First-principles data

Crystal  Space group  Case  measured  Functional  Remark  Result
HfTi₂Rh  No. 123  -  -  DFT (r2SCAN)  -  plasma frequency ω_p 3.68 eV; Fermi-surface rms average of v_F 2.76 ×10⁵ m/s; figure of merit ρ_0λ 11.0 ×10⁻¹⁶ Ω m²; lowest plasma frequency ω_p 3.30 eV; maximum plasma energy ħω_p 3.86 eV; ρλ product along the best axis 10.3 ×10⁻¹⁶ Ω m²
V₅Ge₃  No. 140  -  formation enthalpy = -331.8 kJ/mol, or -0.4299 eV/atom (tetragonal, 298 K)  MS2  -  ΔE_f -0.46 eV atom⁻¹
thoreaulite (SnTa₂O₆)  -  at T = 300 K  -  DFT (r2SCAN)  -  median phonon mean free path for heat conduction 19 nm; median heat-carrier speed 2.5 km s⁻¹; median relaxation time τ of the heat carriers 7.7 ps
ordered Mg₀.₅Zn₀.₅O  No. 122  -  -  DFT (r2SCAN)  -  Fröhlich polaron constant α of conduction electrons 1.10; polaron binding energy E_pol (electron) 86 meV; electron effective mass including polaronic renormalisation 0.38 m_e; Fröhlich α (holes) 3.52; polaronic binding energy of a hole 285 meV
TiTaWRu₃  No. 156  -  -  hybrid DFT (HSE06)  -  calculated electronic band gap 0.00 eV
LaMg(110)/dirhodium phosphide (110) junction  -  -  -  r2SCAN+rVV10  -  ideal work of separation (W_sep) 3.64 J m⁻²; shortest distance across the interface 2.83 angstrom; Φ(LaMg) − Φ(Rh₂P) -1.51 eV
melt-quenched amorphous In₀.₄₂Sn₀.₄W₀.₁₈O₁.₉₇  -  -  -  r2SCAN+rVV10  a learned potential made the glass  mass density (ρ) 6.71 g/cm3
Na₂Cu₃Ge₄O₁₂  No. 2  -  -  DFT (r2SCAN)  -  effective density of states at the valence band edge at 300 K 2.8e+20 cm⁻³; valence-band separation E_v1 − E_v2 within the VBM spin channel 0.23 eV; splitting between the highest spin-up and highest spin-down valence states 0.29 eV
Lu₂MoO₆  No. 13  (013) surface plane  -  r2SCAN+U  -  surface energy 0.92 J m⁻²
Cd₆Zn₂SSe₇  No. 156  biaxial ε_∥ = +4.5%, (0001) plane  -  Stillinger-Weber (force field)  -  volume per atom 27.5 A^3/atom
YHf2Ga4  I4/mmm  -  -  DFT (r2SCAN)  -  calculated electronic band gap 0.00 eV
anatase titanium dioxide  No. 141  -  -  DFT (r2SCAN)  -  thermal pressure slope ∂P_th/∂T along a at 300 K 4.2 MPa/K; b-axis thermal pressure coefficient at 300 K 4.2 MPa/K; c-axis thermal pressure coefficient at 300 K 3.0 MPa/K
Cs₂KBP₂  No. 12  -  -  r2SCAN+rVV10  -  F_vib(50 K) 35 meV/atom; F_vib(100 K) 27 meV/atom; F_vib(200 K) -1 meV/atom; F_vib(298 K) -39 meV/atom; F_vib(600 K) -197 meV/atom; F_vib(1000 K) -465 meV/atom
α-quartz SiO2  P3221  interstitial H, in the growth that favours it most  -  r2SCAN with HSE06 band edges  -  formation energy for E_F in the middle of the band gap 1.94 eV
MgAs₂  No. 11  -  -  DFT (r2SCAN)  -  ΔE_f -0.20 eV atom⁻¹
As3P  P-1  -  -  DFT (LDA)  -  min. optical phonon freq. at Γ (imag. as negative) 17.38 cm-1
MgZrCo₂  No. 225  -  -  PET-OMat-S (machine-learned potential)  -  G_H 66.81 GPa; modulus of elasticity (Hill average) 170.8 GPa; C11 210.9 GPa; C12 86.98 GPa; C44 70.26 GPa; VRH Poisson's ratio 0.278
Sb₂Al₂PAs₃  No. 160  -  -  DFT (LDA)  -  min. optical phonon freq. at Γ (imag. as negative) -36.66 cm-1
TaV₃Si₂C₂  No. 156  keeping the TaV₃Ga₂C₂ lattice  -  HISS  -  density of states within about 0.2 eV of the Fermi energy 0.305 states/eV per atom
ZnNiCoO(PO₄)₂  No. 62  -  -  r2SCAN+U  -  calculated minimum vertical gap between the valence and conduction bands 0.84 eV
indium monoselenide (0001) [P6̄m2]/barium zirconate (100) interface  -  -  -  r2SCAN+rVV10 with HSE06 band edges  -  valence band lineup (InSe measured from BaZrO₃) 0.64 eV; conduction band lineup (InSe measured from BaZrO₃) -2.93 eV
CsAu₃Se₂  No. 164  at T = 300 K  -  r2SCAN+rVV10  -  grain-interior phonon thermal conductivity parallel to a at 100 nm grain size 0.48 W/m·K; b-axis lattice thermal conductivity of a single 100 nm grain 0.48 W/m·K; single-grain lattice thermal conductivity κ_l (c axis, 100 nm grain) 0.33 W/m·K
ZrNb2As  Cmcm  -  -  DFT (r2SCAN)  -  ρ × λ (worst axis) 19.5 ×10⁻¹⁶ Ω m²
Y2Ni4ZnSi3  P-4m2  -  -  DFT (r2SCAN)  metallic, and in good metals electrons carry most of the heat  K/μ 2.42; longitudinal wave velocity 5.94 km s⁻¹; transverse elastic wave velocity v_t 3.07 km s⁻¹; average sound velocity 3.43 km s⁻¹; Debye temperature 415 K; κ_L,min 1.1 W/m·K